monoclinic ZrO2, Ca-on-Zr substitution neighboring a La-on-Zr substitution by DFT-HSE06 => metastable (−2/−3) triple acceptor level above the valence band 1.34 eV, metastable (−2/−3) triple acceptor level below the conduction band 3.87 eV